Computed values

PBEsol gives In₂Ga₂N₃Sb in #160 a lowest optical phonon frequency at Γ (imaginary shown as negative) of 36.88 cm⁻¹. PBEsol gives the neutral vanadium self-interstitial in Ta₂NbVO₁₀ in #38 (28-atom supercell) a theoretical energy gap between occupied and unoccupied states of 0.118 eV. r2SCAN predicts that Pt₃Te₂ in #155 has an intrinsic resistivity at 300 K of 21.0 uOhm cm. r2SCAN predicts that Fe₆Co in #166 has an elongation of the equilibrium morphology of 1.01, a flatness of the crystal's equilibrium form of 1, an average surface energy γ_avg of the Wulff particle of 2.636 J/m^2, a formation energy of a 5-nanometer particle of 0.163 eV/atom and a sphericity of the Wulff shape of 0.98. r²SCAN+rVV10 predicts that Hf2NbTe2 in I4/mmm has a main component Vzz of the EFG tensor at Hf of 4.69 ×10²¹ V/m², an EFG asymmetry (Hf) of 0.00, a magnitude of the Hf quadrupole coupling constant of 382 MHz, a highest NQR transition frequency for Hf of 81.9 MHz, a main component Vzz of the EFG tensor at Nb of 9.96 ×10²¹ V/m² and an EFG asymmetry (Nb) of 0.00. r2SCAN predicts that CsMnIrH₆ in #149 has a ρ_calc of 4.97 g/cm^3, a formation energy ΔEcp relative to the most competing phases of -36 meV per atom and a cohesion energy of 3.10 eV/atom. r2SCAN predicts that a complex of a substitutional Sr impurity at the Zr site and a substitutional Sr impurity at the Zr site in monoclinic ZrO₂ in #14 (remark: the host may rearrange around Sr_Zr–Sr_Zr(-2)) has a transition level ε(4−/2−) measured from the VBM of 1.32 eV. rev-vdW-DF2 gives SnGe₂Te₄ in #166 a ρ_calc of 6.31 g/cm^3, a formation energy ΔEcp relative to the most competing phases of 33 meV per atom and a DOS at the Fermi level of 0.65 per eV per atom. HSE06 gives defect chalcopyrite HgGa2Se4 in I-4 a theoretical E_gap of 1.90 eV. Experimentally, it has a band gap of 1.95 eV (300 K, unpolarized, optical absorption). r²SCAN shifted to the HSE06 gap predicts that RbK₂CmV₂O₈ in #164 has a zero-frequency electronic refractive index of 1.84, an electronic dielectric constant of 3.38, a n(589 nm) of 1.88, an optical birefringence (λ → ∞) of 0.051, a birefringence Δn at 589 nm of 0.051 and an Abbe no. of 29. r²SCAN+rVV10 predicts that Pb2MgCl6 in P42/mnm has an E_hull of 76 meV per atom, a cohesion energy of 3.41 eV/atom, a ρ_calc of 4.18 g/cm^3 and a ΔEf with SOC of -1.572 eV/atom. PBEsol gives Mg5SSeTe3 in R3m (+1.6% uniaxial strain along [0001]) a total (electronic + ionic) dielectric constant of 8.0. r2SCAN gives Pd₇SnSb₂Te₂ in #139 a bandwidth of hyperbolic dispersion of 0.24 eV and an average interband contribution to Im(ε) in the 800–2500 nm range of 45. r2SCAN gives ScNi₉Ge₂ in #123 an unscreened Drude ħω_p of 2.67 eV, a lowest of the three principal unscreened plasma energies of 2.47 eV, an energy of the lowest plasmon mode of 16.87 eV, a −ε′/ε″ (633 nm) of 0.43, a solar absorptance of an opaque sample of 37 % and a VLT (10 nm film) of 21 %. HSE06 predicts that SrYGa3O7 in Cmm2 has a theoretical Eg^dir of 4.99 eV and a theoretical SOC-corrected band gap of 4.98 eV. r2SCAN predicts that Ca₁₀(O₂)(PO₄)₆ in #147 (temp. 300 K) has a 50% thermal conductivity accumulation frequency at 100 nm grain size of 73 cm⁻¹ and a 90% thermal conductivity accumulation frequency at 100 nm grain size of 220 cm⁻¹. r²SCAN+U gives CsBaUO₄ in #107 a U spin moment magnitude (with SOC) of 0.81 μ_B. HSE06 predicts that Ba₄CeRh₃O₁₂ in #12 has a maximum absolute local magnetic moment on Rh (atomic-sphere integration) of 0.44 μ_B. r²SCAN+rVV10 gives HgReO₄ in #14 an E_hull of 0.0 meV per atom, a cohesion energy of 4.78 eV/atom, a ρ_calc of 7.62 g/cm^3 and a ΔEf with SOC of -1.408 eV/atom. When HgReO4 (phase not stated) is measured, the density is 7.23 g/cm³. r²SCAN+rVV10 gives polar orthorhombic hafnia-structured HfO₂(210) with a Na(110) overlayer (remark: this method failed a lab check: a work of adhesion's change between two substrates) a work of separation W_sep of 0.90 J/m^2, an effective work of adhesion min(W_sep, 2γ_metal) of 0.53 J/m^2 and a contact angle θ of 0 deg. r2SCAN predicts that Rb2CaNpO6 in Fm-3m has a partial DOS of Ca 3d states at EF per eV and Ca atom of 0.11, a partial DOS of Np 6d states at EF per eV and Np atom of 0.002, a partial DOS of Np 5f states at EF per eV and Np atom of 0.60 and a partial DOS of O 2p states at EF per eV and O atom of 1.27. HSE06 + spin-orbit coupling predicts that n-type carriers in LaY₃O₆ in #206 has a Seebeck coefficient at 900 K and a carrier concentration of 1e+18 cm⁻³ of -597 uV/K, a Seebeck coefficient at 900 K and a carrier concentration of 1e+19 cm⁻³ of -401 uV/K, a Seebeck coefficient at 900 K and a carrier concentration of 1e+20 cm⁻³ of -219 uV/K and a Seebeck coefficient at 900 K and a carrier concentration of 1e+21 cm⁻³ of -96 uV/K. r²SCAN + spin-orbit coupling gives Sb₂TeBr in #166 a r2SCAN Eg w/ SOC of 0.00 eV. r²SCAN and r²SCAN+rVV10 gives BiOS in I4/mmm a highest polar longitudinal optical phonon frequency of 510 cm⁻¹. r2SCAN predicts that Hf5Rh6Au in Immm (remark: metallic, and in good metals electrons carry most of the heat) has a Pugh's ratio B/G of 3.60, a vl of 4.39 km/s, a sound velocity vT (shear mode) of 1.97 km/s, a vm of 2.23 km/s, a characteristic Debye temperature Θ of 259 K and a minimum lattice contribution to the thermal conductivity of 0.71 W/m-K. r2SCAN predicts that LaAuN in #139 has an E_hull of 42 meV per atom, a cohesion energy of 5.06 eV/atom, a ρ_calc of 9.31 g/cm^3 and a ΔEf with SOC of -1.004 eV/atom. r2SCAN gives MgAu₄Ge in #15 an atomic volume of 17.7 Å^3/atom. r2SCAN predicts that FePt₂ in #189 has a C11 of 354 GPa, a C12 of 187 GPa, a C13 of 157 GPa, a C33 of 376 GPa and a C44 of 67.0 GPa. r2SCAN predicts that Mn₂Ga₂Si (11-20) in #164 has a surface energy σ of 1.26 J/m^2. SevenNet-0 (machine-learned potential) predicts that ZrTiVN3 in P-3m1 (P-3m1 order with 33% unlike pairs) has a Hill-averaged shear modulus GH of 79.05 GPa, a Young's modulus E in the Hill approximation of 213.6 GPa, a maximum zone-centre vibrational frequency of the computational cell of 534.2 cm⁻¹, a relative energy E_rel (reference: P3m1 ordering) of -8.804 meV per atom, a Poisson's ratio (Voigt–Reuss–Hill average) of 0.351 and a longitudinal wave velocity of the polycrystalline aggregate of 7.408 km/s. r2SCAN gives SrPtAuSn₂ (100) in #129 (9.4 Å thin film) an avg. NN distance rNN of 2.798 Å, a film thickness measured between the outermost atomic centers of 7.986 Å and a closest atom–atom distance of 2.610 Å. optB88-vdW predicts that Mg₄ZnGa in #123 has a density of states within about 0.2 eV of the Fermi energy of 0.377 states/eV per atom.